Calculated properties

Within HSE06, Ca2YGa3HfSi2O14 in C2 is found to have a total magnetic moment per formula unit of 0.00 μB.
InBi4Se7 in P-3m1 was studied in rev-vdW-DF2, where its net magnetic moment equals 0.00 μB per formula unit.
Within PBEsol+SOC, SnPdGd in P-62m (remark: other calculations of this phase find no net moment) is found to have a net magnetic moment of 7.06 μB/formula unit.
Ag8HgCd3Zn12Ga8S32 in P1 was studied in r2SCANh, where its total magnetic moment equals 0.00 μB per formula unit.